Calculated properties

crystal, space group, system, method, remark, result
alpha-quartz GeO₂, -, oxygen-site vacancy neighboring a fluorine atom occupying an oxygen lattice site, HSE, shallow levels aren't counted, lowest stable charge state -1 e
InGaZnO4, P2/m, "N on O's site next to Zn on Ga's site, an ordered alloy", HSE, -, E(2-/-) - E_VBM 2.62 eV; E_CBM - E(2-/-) 0.37 eV
Sc₅MgPt₄, P4/mmm, -, r²SCAN, -, g(E_F) 0.56 per eV per atom
SrAgScS₃, P2₁/m, -, r²SCAN+SOC, "The undoped crystal's own electrons and holes change the coefficient by 10 μV/K or more up to 10¹⁸ per cm³ at 900 K, and the second set's often at heavier doping and lower temperature too. Those values hang on the gap, and on giving electrons and holes the same relaxation time. r2SCAN usually makes a gap too narrow. HSE06 gives these bands a gap of 1.61 eV", ratio of electrical conductivity to relaxation time at 600 K without doping 0.00037 ×10¹⁸ per Ω m s; ratio of electrical conductivity to relaxation time at 900 K without doping 0.016 ×10¹⁸ per Ω m s
Ba3O2(PO4), Cm, -, HSE, -, calculated band gap 2.4 eV
BiCuS, Pnma, -, HSE, -, calculated smallest valence-to-conduction band separation at the same k-point 0.41 eV
Hf₂PdZn₆, P3̄m1, -, r²SCAN, -, Hf-5d N(E_F) per eV per Hf atom 1.35; Pd-4d N(E_F) per eV per Pd atom 0.37; Zn-3d N(E_F) per eV per Zn atom 0.015
LaMg₆Ge₂, P4/mmm, -, r²SCAN, -, mean Bader charge on lanthanum atoms 1.41 e; mean Bader charge on magnesium atoms 0.55 e; mean Bader charge on germanium atoms -2.36 e
La₂Pt₈Sb, Amm2, -, r²SCAN, -, bulk elastic modulus 156 GPa
KNa₂NiO₂, P2₁/c, -, r²SCAN, -, distance between the nearest nickel and oxygen atoms 1.76 Å; distance between the nearest sodium and oxygen atoms 2.35 Å; distance between the nearest potassium and oxygen atoms 2.75 Å
In(101) on a BaO-terminated BaTiO₃(001) (cubic perovskite structure) substrate, -, -, r²SCAN+rVV10, this method failed a lab check: a work of adhesion's change between two substrates, "interfacial cleavage energy 0.58 J/m2; effective work of adhesion min(W_sep, 2γ_metal) 0.58 J/m2; contact angle (CA) 83 °"
Na₂Ge₃P₃, C2/m, at 300 K, r²SCAN, -, median speed of the phonons responsible for heat conduction along the easiest heat-flow direction 2.0 km s⁻¹; median τ of heat-carrying phonons along the κ_max direction 4.9 ps
RbTl₂CuBr₅, I4cm, -, r²SCAN+U+rVV10, -, distance between the nearest copper and bromine atoms 2.37 Å; distance between the nearest thallium and bromine atoms 3.16 Å; distance between the nearest rubidium and bromine atoms 3.60 Å
CsSnSb, R3m, -, HSE12s, -, "calculated direct gap E_g,dir 0.590 eV"
Na₄WO₅, P1̄, -, r²SCAN, -, pressure coefficient of the band gap dE_g/dP 13.8 meV/GPa; calculated dE_g/d ln V -0.96 eV; calculated rate of change of the minimum vertical gap with the natural logarithm of volume -0.93 eV; modulus of hydrostatic compression 69.4 GPa
Ba₂GaSbO₆, Fm3̄m, -, GGA-PBEsol, -, wavenumber of the lowest-lying optical phonon at the Brillouin zone centre (negative if imaginary) 112.2 cm⁻¹
Hf(SO₄)₂, Pnma, -, r²SCAN, -, frequency of the most intense IR-active phonon 1021 cm⁻¹; IR intensity of the most intense mode 1931 km/mol; total intensity of the IR-active modes 11409 km/mol; frequency of the highest polar LO mode 1364 cm⁻¹
VGe, P2₁3, -, GGA-PBEsol, -, Poisson's ratio ν_H in the Hill approximation 0.286; longitudinal wave velocity of the polycrystalline aggregate 6.237 km s⁻¹; v_t (polycrystal) 3.415 km s⁻¹; Debye characteristic temperature from elastic data 470.9 K
M-type GdTaO₄, -, "iridium atom occupying a tantalum lattice site, 1 in 4", GGA-PBEsol, -, "unit cell dimension a 6.931 Å; cell parameter along the b axis 10.97 Å; lattice constant c 5.051 Å; doped-site bond distance d_avg, averaged over the 4 nearest neighbours 1.924 Å; volume change per atom -0.143 %"
Cu4In2SnSb, Pm, -, vdW-DF-cx, doubtful: it includes the strain energy of another functional's geometry, "energy of mixing ΔE_mix (reference states: Cu₂InSn and Cu₂InSb, both in space group Pmc21) 1.637 meV/atom"
SrNiIrP₂, I4̄m2, -, r²SCAN, -, mean Bader charge on strontium atoms 1.43 e; mean Bader charge on nickel atoms 0.18 e; mean Bader charge on iridium atoms -0.55 e; mean Bader charge on phosphorus atoms -0.53 e
MgYSn₂, P4/mmm, -, HSE, "doubtful: the k-mesh, or the interpolation on it, may be too coarse", DOS within ~0.2 eV of E_F 0.459 states/eV per atom; mean Fermi speed 6.907 10⁵ m/s
CaLa₂Rh₄Sn₃, P4̄m2, -, r²SCAN, -, unscreened Drude ħω_p 3.03 eV; lowest principal unscreened plasma frequency 2.56 eV; first (lowest) plasmon energy 13.08 eV; opaque-surface solar absorptance α_sol 47 %; visible light transmission (VLT) through a 10 nm film 23 %; spectral width of the indefinite-permittivity range 0.00 eV
(0001) ordered Hf₀.₇₅Zr₀.₂₅N surface, P6₃/mmc, "top layer a half layer of Hf, then N", r²SCAN, -, work function φ 4.2 eV